First-principles data

crystal; space group; functional; result
CMnPtSc2; No. 123; DFT-r2SCAN; "Sc 3d partial density of states at the Fermi level per eV per Sc atom 0.36; Mn 3d partial density of states at the Fermi level per eV per Mn atom 0.25; Pt 5d partial density of states at the Fermi level per eV per Pt atom 0.16; C 2p partial density of states at the Fermi level per eV per C atom 0.078"
As2Rh4Sr; No. 136; DFT-r2SCAN; "Sr 4d partial density of states at the Fermi level per eV per Sr atom 0.20; Rh 4d partial density of states at the Fermi level per eV per Rh atom 0.75; As 4s partial density of states at the Fermi level per eV per As atom 0.043; As 4p partial density of states at the Fermi level per eV per As atom 0.22"